Computed values

glassy SiN₁.₃₃₃, H in an interstitial position (Hᵢ), mean across sites, Fermi energy at the valence band edge, with molecular H₂ as the reference state; HSE (remark: this method failed its lab check in oxides; a learned potential made the glass; the carrier often lies away from the defect); defect formation enthalpy in charge state 0 0.75 eV
glassy Al₂O₃, interstitial Al (Alᵢ), site-averaged, EF at VBM, μ_Al from fcc Al; r²SCAN (remark: the same calculation in HSE06 failed its lab check; a learned potential made the glass); defect formation enthalpy in charge state +3 -6.21 eV; defect formation enthalpy in charge state +2 -3.39 eV; defect formation enthalpy in charge state +1 -0.80 eV
amorphous ZrSiO4, Hf on Zr's site, mean over sites, Fermi level at the valence band's top, against hcp Hf and ω-Zr; r²SCAN (remark: the same calculation in HSE06 failed its lab check; a learned potential made the glass); defect formation enthalpy in charge state +1 -0.18 eV; defect formation enthalpy in charge state 0 -0.14 eV; defect formation enthalpy in charge state -1 4.05 eV
glassy AlN, Ti substituting for Al (Ti_Al), average over sites, Fermi level at the VBM, μ_Ti from ω-Ti and μ_Al from fcc Al; r²SCAN (remark: the same calculation in HSE06 failed its lab check in oxides; a learned potential made the glass); defect formation enthalpy in charge state +1 -1.20 eV; defect formation enthalpy in charge state 0 0.95 eV; defect formation enthalpy in charge state -1 3.52 eV